First-principles data

At the HSE06 with spin–orbit coupling level, holes in CaAgAlF6 [P-31c] (remark: The holes are so heavy that they may hop rather than move in bands, which the calculation assumes) shows a Seebeck coefficient S at T = 900 K and doping concentration 1e+18 cm⁻³ of 870 uV/K, a Seebeck coefficient S at T = 900 K and doping concentration 1e+19 cm⁻³ of 672 uV/K, a Seebeck coefficient S at T = 900 K and doping concentration 1e+20 cm⁻³ of 473 uV/K and a Seebeck coefficient S at T = 900 K and doping concentration 1e+21 cm⁻³ of 273 uV/K.
At the r²SCAN level, CuAgZn$_2$ [#123] shows a Fermi-level density of states of 0.24 per eV per atom.
At the HSE06 with spin–orbit coupling level, conduction electrons in strontium hydroxide [#62] shows a maximum power factor divided by relaxation time at 300 K of 2.8 ×10¹⁰ W/(m K² s), a maximum power factor divided by relaxation time at 600 K of 7.9 ×10¹⁰ W/(m K² s) and a maximum power factor divided by relaxation time at 900 K of 14 ×10¹⁰ W/(m K² s).
At the r²SCAN level, Li$_2$HgSiSSe$_3$ [#1] (P1 site ordering, fraction of unlike pairs = 50%) shows a formation energy of -0.9 eV/atom.
According to r2SCAN+rVV10, AuBi2 [Pa-3] has a formation energy of 0.0 eV/atom.
According to r²SCAN, GdOF [R-3m] (at 300 K) has a cutoff frequency for 50% of the phonon heat transport in 100 nm grains of 94 1/cm and a cutoff frequency for 90% of the phonon heat transport in 100 nm grains of 231 1/cm.
At the r2SCAN+rVV10 level, Y$_6$Sn$_2$BiSe$_3$ [#12] shows a formation energy of -1.5 eV/atom.
According to GGA-PBEsol, YLu$_3$O$_8$ [#8] has a bulk modulus of 167 GPa.
At the HSE level, C$_9$H$_{10}$BrNO [#9] shows a calculated band gap of 4.1 eV.
According to GGA-PBEsol, MnCu$_7$ [#225] has an a-axis resistivity at 300 K of 8.6 μΩ·cm and a c-axis resistivity at 300 K of 8.3 μΩ·cm.
According to r²SCAN, BaCa$_2$LaPt [#123] has a Ba 5p PDOS per atom integrated over occupied states of 6.0, a Ba 5p-band center vs. E$_F$ (occupied states) of -14.56 eV, a La 5d PDOS per atom integrated over occupied states of 2.6, a La 5d-band center vs. E$_F$ (occupied states) of -1.54 eV, a La 4f PDOS per atom integrated over occupied states of 0.2 and a La 4f-band center vs. E$_F$ (occupied states) of -2.31 eV.
According to r2SCAN+U, CaLa2FeO6 [P-1] has a largest sphere-integrated spin magnetic moment of 1.86 μ_B.
At the r2SCAN+rVV10 level, strontium hexafluoroplumbate [#148] (+4.5% [1$\bar{1}$00]/[11$\bar{2}$0] shear strain) shows a calculated band gap of 4.6 eV.
At the BEEF-vdW level, calcium silicon nitride [#61] shows a formation energy of -1.2 eV/atom.
At the HSE level, the Nb$_{\mathrm{Si}}$ defect in tribarium silicate [#140] (1 of 4 replaced) (remark: doubtful: it includes the strain energy of another functional's geometry) shows a substitution energy of 3.6 eV.
According to r²SCAN, Li$_2$MnNpS$_4$ [#10] has an energy separation to the next valence band of the same spin of 0.18 eV.